Computed values

DFT (r2SCAN) predicts that Ba₂MgAu₂ in Ibam, no. 72 has a CIELAB lightness L* of 83, an a* of -2, a CIELAB b* of 9 and a CIELAB chroma C* of 10.
DFT (r2SCAN) gives Ag₃Ga₅ in Imm2, no. 44 a CIELAB lightness L* of 92, an a* of 0.00, a CIELAB b* of 2 and a CIELAB chroma C* of 2.
DFT (r2SCAN) predicts that YCuSi in I4₁md, no. 109 has a CIELAB lightness L* of 72, an a* of 6, a CIELAB b* of 25 and a CIELAB chroma C* of 26.
DFT (r2SCAN) gives HfTiGe₂Sb₂ in P4mm, no. 99 a CIELAB lightness L* of 78, an a* of -1, a CIELAB b* of 0.00 and a CIELAB chroma C* of 1.
DFT (r2SCAN) predicts that Ca2MgNi4P3 in P-4m2 has a CIELAB lightness L* of 75, an a* of 1, a CIELAB b* of 13 and a CIELAB chroma C* of 13.
DFT (r2SCAN) predicts that Ca₂RhCu₃Ga₄ in P4̄m2, no. 115 has a CIELAB lightness L* of 86, an a* of 2, a CIELAB b* of 7 and a CIELAB chroma C* of 8.
DFT (r2SCAN) predicts that TiPd₄Al₅ in P4/mmm, no. 123 has a CIELAB lightness L* of 80, an a* of -3, a CIELAB b* of 21 and a CIELAB chroma C* of 21.
DFT (r2SCAN) predicts that SrP₂ in P2₁/m, no. 11 has a CIELAB lightness L* of 57, an a* of 3, a CIELAB b* of -4 and a CIELAB chroma C* of 5.